MgMo2O2(PO4)2 in P-1, no. 2 by r2SCAN+U => calculated band gap 1.55 eV
V2GaSi in P63/mmc, no. 194 by MS-PBEl => calculated band gap 0.00 eV
Ba3Sr4O7 in Immm, no. 71, (001) facet, outermost layer a half-occupied layer of BaO, subsurface SrO by r2SCAN meta-GGA => outer atoms move out from slab middle (O) -0.40 Å, outer atoms move out from slab middle (Ba) -0.08 Å
Zr6Rh5Zn in Immm, no. 71 by r2SCAN meta-GGA => colour CIELAB (L*) 76, colour CIELAB (a*) 5, colour CIELAB (b*) 11, colour CIELAB (C*) 12
SrCaTe2 in R-3m, no. 166, (10-14) facet, outermost layer SrCaTe2, subsurface SrCaTe2, from the bulk band edges by HSE06 hybrid DFT => surface electron affinity 2.58 eV
Nb3V8In in P3m1, no. 156 by r2SCAN meta-GGA => states at the Fermi level per eV per atom of its element (Nb 4d) 0.76, states at the Fermi level per eV per atom of its element (V 3d) 1.00, states at the Fermi level per eV per atom of its element (In 5s) 0.012, states at the Fermi level per eV per atom of its element (In 5p) 0.18
AuInO2 in R-3m, no. 166 by HSE06+SOC => undoped Seebeck coefficient (a, 600 K) 16 μV/K, undoped Seebeck coefficient (a, 900 K) 7 μV/K, undoped Seebeck coefficient (c, 600 K) -685 μV/K, undoped Seebeck coefficient (c, 900 K) -500 μV/K
NaV(HPO4)2 in C2/c, no. 15 by r2SCAN+U => net magnetic moment 0.00 μB per atom
Y2Zn4Ga3Al in P-4m2 by r2SCAN meta-GGA => states at the Fermi level per eV per atom of its element (Y 4d) 0.49, states at the Fermi level per eV per atom of its element (Zn 3d) 0.012, states at the Fermi level per eV per atom of its element (Ga 4s) 0.020, states at the Fermi level per eV per atom of its element (Ga 4p) 0.25, states at the Fermi level per eV per atom of its element (Al 3p) 0.19
MgTaNiIr in F-43m, no. 216 by r2SCAN meta-GGA => elastic constant (C11) 259 GPa, elastic constant (C12) 171 GPa, elastic constant (C44) 123 GPa
Fe3Ni in P2/m by r2SCAN meta-GGA (remark: doubtful: it includes the strain energy of another functional's geometry) => formation energy -0.02 eV per atom
BaPtSn3 in I4mm, no. 107, (101) facet, outermost layer a half-occupied layer of Ba, subsurface Sn and Pt by r2SCAN meta-GGA => work function 2.83 eV